## NbVO5 (Pmn21), +1.6% biaxial strain in the (001) plane
HSE06 results
calculated electronic band gap: 3.32 eV

## pentavanadium octasulfide (V5S8) (C2/m)
GW (G₀W₀@HSE06) results
calculated electronic band gap: 0.95 eV

## Sr4CuRu3O12 (Im-3m)
HSE06 results
calculated electronic band gap: 0.00 eV

## AgTlSe (Pnma), -2.4% biaxial strain in the (010) plane
SCAN results
calculated electronic band gap: 0.70 eV

## CaGaON (Pca21)
HSE06 results
calculated electronic band gap: 3.10 eV

## Sc4Au3In (R-3m)
r²SCAN results
calculated electronic band gap: 0.00 eV

## ScSnTe (P4/nmm), -0.5% biaxial strain in the (001) plane
HSE06 results
calculated electronic band gap: 0.00 eV

## Nd2Rh3Pb5 (Cmc21)
r²SCAN results
remark: 4f levels left out
calculated electronic band gap: 0.00 eV

## CsCr5Se8 (C2/m), at 0.5 GPa
HSE06 results
calculated electronic band gap: 0.87 eV

## AcNiH4 (P21/m)
r²SCAN results
calculated electronic band gap: 0.00 eV

## TlSrAsS4 (P21/m)
HSE06 results
calculated electronic band gap: 2.54 eV

## Ag6Zn6In (P6/mmm)
r²SCAN results
calculated electronic band gap: 0.00 eV

## Y2ScInN4 (Cmmm), at 2 GPa
HSE06 results
calculated electronic band gap: 1.90 eV

## Cs4Sr4P2BiAs (I4mm)
r²SCAN results
calculated electronic band gap: 1.47 eV

## PtAl4Sn (P4/mmm)
HSE06 results
calculated electronic band gap: 0.00 eV

## AgAuS2 (C2/m), +1.5% biaxial strain in the (010) plane
HSE06+D3(BJ) results
remark: doubtful
calculated electronic band gap: 0.47 eV